DFT results

Cu2TlSe2 (I4/mmm, No. 139) was studied in r²SCAN, where its product of λ and the phonons' mean square energy in r2SCAN equals 49 meV² and its logarithmic mean energy of the phonons that couple in r2SCAN equals 9.1 meV.